Simulation summary

[r2SCAN+D3(BJ)-ATM] scandium gallium oxide Sc3GaO (No. 47): unit cell volume = 82.95 Å³, number of formula units Z = 1
[r2SCAN] magnesium rhodium antimonide Mg2RhSb (No. 225): cell volume V (Z = 4) = 293.3 Å³
[HSE06] lanthanum iron carbide LaFe2C2 (No. 139): volume of the unit cell = 121.7 Å³, number of formula units Z = 2
[MS2] β-Bi2Mo2O9: unit cell volume (Z = 8) = 1528 Å³
[MEAM (force field)] Mn-Co-Ni compound Mn4Co3Ni (No. 123): conventional cell volume (Z = 1) = 91.49 Å³
[MS2] CsKBrI (No. 160): cell volume V (hexagonal axes) = 559.5 Å³, number of atoms in the cell = 12
[PBEsol+D3(BJ)] Cu2O (Pn-3m): volume of the conventional unit cell (6 atoms) = 73.87 Å³, volume per atom = 12.31 Å³
[vdW-DF3-opt2] CH3Cl (No. 36): cell volume = 224.3 Å³, number of atoms in the cell = 20, volume per atom = 11.21 Å³
[r2SCAN] tantalum niobium germanide Ta6NbGe (No. 24): volume of the conventional unit cell (32 atoms) = 564.5 Å³
[LAK] Y5Pb3 (P63/mcm): cell volume = 493.0 Å³, number of atoms in the cell = 16
[r2SCAN] calcium nickel antimonide CaNiSb2 (No. 129): unit cell volume (Z = 2) = 187.1 Å³
[r2SCAN] V-Co-Ga compound VCoGa8 (No. 227): volume of the unit cell (80 atoms) = 1417 Å³, volume per atom = 17.71 Å³
[PET-OMAD-S (machine-learned potential)] LiBaBi (P63/mmc): unit cell volume = 193.6 Å³, number of formula units Z = 2
[PBEsol] copper mercury aluminum sulfide CuHg2AlS4 (No. 121): cell volume (16 atoms) = 342.5 Å³
[PBEsol] sodium chromium selenide NaCrSe2 (No. 160): volume of the unit cell (hexagonal axes, 12 atoms) = 244.5 Å³
[r2SCAN+U] delafossite YCuO2 (No. 166): unit cell volume (hexagonal axes) = 184.2 Å³, number of atoms in the cell = 12